Computed values

crystal & space group & system & functional & remark & result \\
\hline
As₂Er₂Ni & P6₃/mmc & - & HSE & - & intrinsic electrical conductivity divided by the relaxation time at 300 K 86 ×10¹⁸ per Ω m s; intrinsic electrical conductivity divided by the relaxation time at 600 K 89 ×10¹⁸ per Ω m s; intrinsic electrical conductivity divided by the relaxation time at 900 K 93 ×10¹⁸ per Ω m s \\
Fddd RuGa2(001) on F-43m ZnSe(111)A & - & - & r²SCAN+rVV10 with HSE06 band edges & - & valence-band edge of RuGa₂ above that of ZnSe 1.25 eV \\
FeSbO2At & P21/m & - & r²SCAN+rVV10 & - & single-layer total magnetization 4 μB per formula unit; overall nucleus-to-nucleus thickness of the 2D sheet 6.72 angstrom; bulk interlayer spacing 7.62 angstrom; shortest interlayer contact 3.89 angstrom \\
ordered Sn₀.₈₇₅Ge₀.₁₂₅O₂ & Immm & - & r²SCAN & - & theoretical density 6.84 g/cm³; ΔE vs. competing phases 20 meV/atom; cohesive energy 4.85 eV per atom \\
Bi₂O₁₁Te₄ & P2₁/c & N incorporated on the O sublattice, 4e (0.37, 0.52, 0.04), under optimal growth conditions for forming this defect & r²SCAN with HSE06 band edges & - & formation energy at the VBM for charge state +3 0.01 eV; formation energy at the VBM for charge state +2 0.96 eV; formation energy at the VBM for charge state 0 3.84 eV; formation energy at the VBM for charge state -1 4.92 eV \\
C₃₀H₂₄MnN₄O₈ & P1̄ & - & r²SCAN+rVV10 & - & incompressibility 18 GPa \\
hexagonal Zr(0001)/trigonal SrMg₂As₂(0001) & - & - & r²SCAN+rVV10 & - & shortest interatomic distance across the interface 2.88 angstrom; interface dipole Δ 1.97 eV \\
ordered LaIn₀.₅Ga₀.₅O₃ & P2₁/c & - & r²SCAN shifted to the HSE06 gap & - & refractive index in the long-wavelength limit 2.06; high-frequency relative permittivity 4.23; n at 589 nm 2.10; Δn(λ → ∞) 0.026; birefringence value (Δn) at λ = 589 nm 0.027; Abbe no. 38 \\
Rh4Zn3As & P4/mmm & (100) surface & RPBE & on the RhZn side of (100), nearest to Rh & activation barrier E_a for dissociating gaseous H₂ on the surface, calculated with the RPBE functional 0.07 eV \\
P-3m1 Sb2Te(0001) on P212121 BaSiO3(001) & - & - & r²SCAN+rVV10 with HSE06 band edges & this method failed a lab check: a barrier's change between two metals on one substrate & Schottky barrier Φ_n 3.98 eV; Schottky barrier Φ_p 2.48 eV \\
CSi & P3m1 & C-on-Si antisite defect, 1b site (1/3, 2/3, 0.6), under the growth conditions most favorable for the defect & r²SCAN with HSE06 band edges & - & formation energy at the VBM for charge state +1 3.55 eV; formation energy at the VBM for charge state 0 3.28 eV \\
MnGa2BiO8 & Cmmm & - & GGA-PBEsol & - & enthalpy of formation -1.41 eV per atom \\
Hf5Ge3B & P63/mcm & - & r²SCAN & - & hafnium 5d occupation number per atom 3.1; barycentre of the filled part of the Hf 5d band referenced to the Fermi energy -2.39 eV; germanium 4s occupation number per atom 1.3; barycentre of the filled part of the Ge 4s band referenced to the Fermi energy -9.13 eV; germanium 4p occupation number per atom 3.0; barycentre of the filled part of the Ge 4p band referenced to the Fermi energy -3.08 eV \\
post-perovskite CaIrO₃ & - & - & vdW-DF-cx & doubtful: it includes the strain energy of another functional's geometry & enthalpy of formation -1.97 eV per atom \\
AuCuIn₂Sb₄ & P3m1 & - & PET-MAD-S 1.6 (machine-learned potential) & without LO-TO splitting & highest optical phonon frequency at Γ 143 cm-1 \\
AgNpCl6 & R-3 & - & r²SCAN+rVV10 & - & E above hull 7 meV/atom; cohesive energy 3.57 eV per atom; theoretical density 4.41 g/cm³; formation enthalpy with spin-orbit coupling -1.573 eV per atom \\
Sr3FeO4F & I4/mcm & - & r²SCAN+U & - & conduction-band density-of-states effective mass 14 m_0; N_c at 300 K 1.3e+21 cm⁻³; energy of the next same-spin conduction band above the lowest conduction band 0.00 eV; hole effective mass m_p* 10 m_0; m_dh* 17 m_0; N_V (300 K) 1.8e+21 cm⁻³ \\
OsSbTa & F4̄3m & - & r²SCAN & - & antimony 5p occupation number per atom 3.4; barycentre of the filled part of the Sb 5p band referenced to the valence band edge E_v -4.06 eV \\
Co6GaAl5 & Cmmm & (010) surface, 6.0 Å film & HSE & - & calculated bandgap energy 0.00 eV \\
Hf₃MnN(130) slab & Cmcm & - & r²SCAN & - & vacuum work function 4.03 eV \\
Au₅Ca & F4̄3m & - & r²SCAN & - & vibrational contribution to the free energy at 50 K 14 meV/atom; vibrational contribution to the free energy at 100 K 3 meV/atom; vibrational contribution to the free energy at 200 K -33 meV/atom; vibrational contribution to the free energy at 298 K -81 meV/atom; vibrational contribution to the free energy at 600 K -272 meV/atom; vibrational contribution to the free energy at 1000 K -587 meV/atom \\
PrGdZn2As2O2 & P4mm & - & r²SCAN & 4f levels left out & E above hull 2 meV/atom; theoretical density 6.98 g/cm³; net magnetic moment excluding Pr 4f moments 0.00 μB per formula unit \\
MoNa₂Nb₂S₆ & R32 & - & r²SCAN & - & ab-plane hole mass 1.6 m_0; c-axis hole effective mass 0.70 m_0 \\
TaPdCuIn & F-43m & - & r²SCAN & - & mean density of states in a window of roughly ±0.2 eV centred on E_F 0.441 states/eV per atom; ⟨v_F⟩ 4.732 10⁵ m/s; VRH shear modulus G 38.84 GPa; VRH Young's modulus 108.5 GPa; elastic stiffness constant C11 188.2 GPa; elastic stiffness constant C12 167.3 GPa \\